Computed values

BaLi2Se2 (I4/mmm, No. 139) by WC => unit cell volume 226.2 Å³, number of formula units Z 2, volume per atom 22.62 Å³